At the DFT-r2SCAN level, TlNbB2O6 (Pna2_1) shows a unit cell volume (40 atoms) of 548.0 Å³ and a volume per atom of 13.70 Å³.
According to PET-OMat-S (machine-learned potential), MgCu2SnSe3Te (Cm) has a volume of the conventional unit cell of 417.2 Å³ and a number of formula units Z of 2.
According to PET-OMAD-S (machine-learned potential), Ge3Sn6C (R3m) has a volume of the unit cell (hexagonal axes) of 809.0 Å³, a number of atoms in the cell of 30 and a volume per atom of 26.97 Å³.
According to DFT-r2SCAN, ZrPO4 (I4_1/amd) has a cell volume (Z = 4) of 275.0 Å³.
At the HSEsol level, Pb7Al16CrSe16S16 (P2) shows a cell volume of 1342 Å³ and a number of formula units Z of 1.
At the DFT-r2SCAN level, Mg2Ni3Si (P4132) shows a unit cell volume (24 atoms) of 311.3 Å³.
According to DFT-PBEsol, HfNbW4Zr2Si8 (Pm) has a unit cell volume (16 atoms) of 244.3 Å³.
According to DFT-r2SCAN, Sn4Ge3Pb2Si (R3m) has a volume of the conventional unit cell (hexagonal axes) of 931.5 Å³, a number of atoms in the cell of 30 and a volume per atom of 31.05 Å³.
At the r2SCAN+U level, RbBeTiF7 (P3) shows a unit cell volume (Z = 1) of 149.6 Å³ and a volume per atom of 14.96 Å³.
According to PBE+D2, B2 FeAl has a volume of the conventional unit cell (2 atoms) of 23.04 Å³.
At the r2SCAN+SOC level, Hf2MoPd (P4/mmm) shows a volume of the unit cell of 72.13 Å³ and a number of formula units Z of 1.
According to PET-MAD-S 1.6 (machine-learned potential), In2NP (P3m1) has a unit-cell volume (Z = 1) of 81.14 Å³.
According to DFT-PBEsol, Sc3Bi2S (Immm) has a conventional cell volume of 276.5 Å³ and a number of atoms in the cell of 12.
At the DFT-PBE level, V4Ir7Ge6 (Im-3m) shows a unit cell volume of 521.2 Å³, a number of formula units Z of 2 and a volume per atom of 15.33 Å³.
According to DFT-r2SCAN, WAs (I4_1md) has a unit cell volume of 130.0 Å³ and a number of formula units Z of 4.
At the DFT-r2SCAN level, Ta2ZrMoP4 (Pmm2) shows a unit-cell volume (8 atoms) of 129.0 Å³.
According to r2SCAN+rVV10, La2O3 (R-3c) has a conventional cell volume (hexagonal axes, Z = 6) of 522.0 Å³.
At the r2SCAN+D3(BJ) level, ScSbS2F2 (Pmn2_1) shows a volume of the conventional unit cell of 244.7 Å³, a number of formula units Z of 2 and a volume per atom of 20.40 Å³.
At the DFT-PBEsol level, B2 RhAl shows a volume of the unit cell of 26.52 Å³ and a number of formula units Z of 1.
According to PET-OMAD-S (machine-learned potential), RbLaSe2 (P-3m1) has a volume of the unit cell (Z = 1) of 134.1 Å³ and a volume per atom of 33.52 Å³.
At the DFT-PBE level, Sr2Ag5Zn5 (P6mm) shows a volume of the unit cell of 248.9 Å³ and a number of formula units Z of 1.
According to DFT (LDA), Sb2O3 (P2_1/c) has a cell volume of 303.0 Å³ and a number of formula units Z of 4.
According to PET-OMat-S (machine-learned potential), Ni2Ge (P4/nmm) has a cell volume V of 74.64 Å³ and a number of formula units Z of 2.
According to DFT-r2SCAN, TlAlMo2O8 (P-3) has a unit cell volume (12 atoms) of 195.5 Å³ and a volume per atom of 16.29 Å³.